[GGA-PBEsol] GeMoZr in Cmce: logarithmic mean energy of the phonons that couple = 15.5 meV, London penetration depth without defects = 69 nm, coherence length without defects = 122 nm, spread of the superconducting gap over the Fermi surface = 69 %, product of λ and the phonons' mean square energy = 208 meV²